Calculated properties

Ba2Au3In4Sb (space group P-4m2, No. 115) by r²SCAN => color coordinate L* 79, a* coordinate in CIELAB color space 3, b* value 0.00, C*_ab 3
CaZn2Ti2O7 (space group Imm2, No. 44) by r²SCAN => largest component of the Pockels tensor 8.38 pm/V, largest EO figure of merit n³r 81.6 pm/V, maximum electro-optic figure of merit n³r/ε (ε along the field) 5.04 pm/V
Mg2NbGa4 (space group I4/mmm, No. 139) by r²SCAN => ⟨q_Bader⟩(Mg) 1.54 e, ⟨q_Bader⟩(Nb) 0.18 e, ⟨q_Bader⟩(Ga) -0.82 e
Mg19Al2V6O28 (space group R3, No. 146) by r²SCAN+U => volume per atom 9.6 A^3/atom
Mo6Fe5BeB6 (space group P21/m, No. 11) by r²SCAN => shear elastic modulus 166 GPa, Young's modulus 412 GPa
Mn2CrSi (space group I4/mmm, No. 139) by SevenNet-l3i5 (machine-learned potential) (remark: doubtful: it relaxed to a cell whose proportions differ from the given one's by over 8%) => volume per atom 11.4 A^3/atom
GeNF (space group Cmc21, No. 36) by r²SCAN+rVV10 shifted to the HSE06 gap => RI (long-wavelength limit) 1.80, high-frequency dielectric constant 3.23, refractive index at 589 nm 1.82, birefringence Δn at long wavelengths 0.182, Δn(589 nm) 0.193, Abbe number 44
Y3Ni6Ga2 (space group Im-3m, No. 229) by r²SCAN => minimum Ni–Ga interatomic distance 2.45 Å, minimum Y–Ni interatomic distance 2.76 Å
NdZnPO (space group R-3m, No. 166), calculated at 600 K by r²SCAN => median mean free path of heat carriers 39 nm, median heat-carrier speed 2.7 km/s, median τ of heat-carrying phonons 13 ps
Ni21InB20 (space group Pm-3m, No. 221) by r²SCAN => F_vib including zero-point energy at 50 K 71 meV per atom, F_vib including zero-point energy at 100 K 69 meV per atom, F_vib including zero-point energy at 200 K 60 meV per atom, F_vib including zero-point energy at 298 K 44 meV per atom, F_vib including zero-point energy at 600 K -41 meV per atom, F_vib including zero-point energy at 1000 K -208 meV per atom
SrNF (space group C2/m, No. 12) by r²SCAN shifted to the HSE06 gap => RI (long-wavelength limit) 2.07, high-frequency dielectric constant 4.31, refractive index at 589 nm 2.64, birefringence Δn at long wavelengths 0.775, Δn(589 nm) 1.699, optical absorption edge at 1 μm⁻¹ (direct transitions only) 2.35 eV
Ga6AlSn (space group P4/mmm, No. 123), Mössbauer signal from 119Sn nuclei by r²SCAN => Sn Mössbauer isomer shift with respect to CaSnO3 or SnO2 2.63 mm/s, tin quadrupole splitting Δ -1.14 mm/s, EFG tensor eigenvalue V_zz for Sn 13.7 ×10²¹ V/m², η of the EFG at Sn 0.00